Computed values

According to DFT (PBEsol), the (001) surface plane of GeHfV [No. 139] has an E_vac − EF of 3.23 eV. According to r2SCAN+rVV10, C10H12La2O16 [P21/c] has an elastic constant C11 of 92.7 GPa, an elastic constant C12 of 26.3 GPa, an elastic constant C13 of 23.1 GPa, an elastic constant C22 of 68.0 GPa, an elastic constant C23 of 36.1 GPa and an elastic constant C33 of 52.4 GPa. According to HSE06 + spin-orbit coupling, holes in CuSrTe₃Y [No. 63] has a max. power factor/τ (T = 300 K) of 4.1 ×10¹⁰ W/(m K² s), a max. power factor/τ (T = 600 K) of 13 ×10¹⁰ W/(m K² s) and a max. power factor/τ (T = 900 K) of 22 ×10¹⁰ W/(m K² s). At the r2SCAN with HSE06 band edges level, monoclinic Cu₂S₃Si shows a p-type Fermi-level pinning energy relative to the valence band maximum of -0.38 eV and a depth of the n-type pinning level below EC of 1.24 eV. At the r2SCAN meta-GGA level, Al₉Fe₄Si₆Tb [No. 137] shows a N(EF) of 0.049 per eV per atom. According to r2SCAN+rVV10, HgSeTe₂Zn₂ [No. 8] has a calculated energy gap of 0.62 eV. At the r2SCAN meta-GGA level, the (001) surface of BeAlSiO4(OH) [P21/c] (ending in H over half a plane of O, BeO (out of BeSiO2), half a plane of Al, SiO (out of BeSiO2), half a plane of O, O and H) shows a perpendicular relaxation of the outermost hydrogen atoms away from the slab's central plane of -0.34 Å. According to r2SCAN meta-GGA, BaAuAl2 [Cmcm] has an elastic constant C11 of 130 GPa, an elastic constant C12 of 25.6 GPa, an elastic constant C13 of 45.2 GPa, an elastic constant C22 of 81.2 GPa, an elastic constant C23 of 23.1 GPa and an elastic constant C33 of 102 GPa. At the r2SCAN meta-GGA level, H₂Hf₃S₂ [No. 119] shows a calculated energy gap of 0.00 eV. At the r2SCAN meta-GGA level, Ca2MgPd2 [P4/mbm] shows a main component Vzz of the EFG tensor at Ca of -2.05 ×10²¹ V/m², an electric field gradient asymmetry η at the calcium nucleus of 0.80, an unsigned quadrupole coupling constant (QCC) of Ca of 2.02 MHz, a highest pure quadrupole resonance frequency of calcium of 0.403 MHz, a main component Vzz of the EFG tensor at Mg of 1.71 ×10²¹ V/m² and an electric field gradient asymmetry η at the magnesium nucleus of 0.00. At the vdW-DF-cx level, Na substituting for Ba (site 2 of 4) in Ba5CrN5 [C2/m] (1 in 20) shows a net spin magnetization integrated over the cell of 1 Bohr magnetons and a largest atomic spin magnetic moment of 0.086 Bohr magnetons. According to PBEsol+D3, AlGa₃H₄Na₄P₄ [No. 8] (remark: doubtful: it includes the strain energy of another functional's geometry) has an alloy formation enthalpy from the P63mc parent compounds NaAlPH and NaGaPH of 0.856 meV atom⁻¹.